Calculated properties

compound	symmetry	method	heat of formation [eV atom⁻¹]
GaInHgSe₄	I4̄, No. 82	r2SCAN+rVV10	-0.58
Ta₂ZrHfSi₂	Fmm2, No. 42	HSE06	-0.75
Ni₂La₂O₅	C2/c, No. 15	r2SCAN+U	-2.55
CaBaSi₄	C222₁, No. 20	r2SCAN	-0.40